First-principles data

r2SCAN run on Sr₂TmNbO₆ (space group Imm2) finished: ρ = 6.23 g/cm3, decomposition energy ΔEd (compound minus competing phases) = 52 meV/atom
r²SCAN+rVV10 run on PbBiVO₅ (space group C2/m) finished: cell volume per atom = 15.1 Å^3/atom
r²SCAN fit to orders run on chalcopyrite AgFeSe₂, transition: Néel finished: T_N^MF (total-energy mapping) = 1484 K, paramagnetic Curie temperature θp by total-energy mapping of magnetic orders = -2017 K
r2SCAN run on KBC3N3 (space group P-31m) finished: magnetization M = 0.00 μB per atom
PBE run on PrMo₂Si₂C (space group P4/mmm) (remark: 4f levels left out) finished: theoretical band gap Eg = 0.00 eV
r2SCAN run on SrFeO₄ (space group I4₁/a) finished: magnetization M = 0.00 μB per atom
phonons alone in r²SCAN, at 300 K run on LaRhAs (space group I4₁md) finished: r2SCAN electron mean free path at 300 K = 2.8 nm
PW91 run on ZrAl₃ (space group Fmmm) finished: theoretical band gap Eg = 0.00 eV; vs experiment: ZrAl3 (tetragonal, I4/mmm): band gap 0 eV (a metal, no gap)
HSEsol run on KSb₂ (space group C2/m) finished: magnetization M = 0.00 μB per atom
r²SCAN+rVV10 run on AuAlS2 (space group R-3m) finished: ρ = 6.25 g/cm3, decomposition energy ΔEd (compound minus competing phases) = -40 meV/atom, cohesive energy (E_coh) = 4.28 eV atom⁻¹
r2SCAN run on CaLaInBr6 (space group P-6) finished: ρ = 4.78 g/cm3, decomposition energy ΔEd (compound minus competing phases) = 29 meV/atom, cohesive energy (E_coh) = 3.76 eV atom⁻¹
r²SCAN+rVV10 run on RbCuSe (space group Cmcm) finished: theoretical min. direct gap = 2.26 eV